First-principles data

formula; symmetry; method; result
Pa-3 SrN2O6(110) on F-43m ZnS(110), fit 2; -; r2SCAN+rVV10 with HSE06 band edges; "valence-band edge of the film above that of the substrate -2.89 eV; conduction-band edge of the film above that of the substrate -0.513 eV"
Rb2TeCl4I2; I4/m; hybrid DFT (HSE06); theoretical energy band gap 2.73 eV
Pd8Al2Sb; Imm2; DFT (r2SCAN); "Pd 4d PDOS at EF (states/eV/Pd atom) 0.28; Al 3p PDOS at EF (states/eV/Al atom) 0.41; Sb 5s PDOS at EF (states/eV/Sb atom) 0.12; Sb 5p PDOS at EF (states/eV/Sb atom) 0.47"
NaCePu2S4; P2/m; DFT (r2SCAN); average volume per atom 23.5 Å³/atom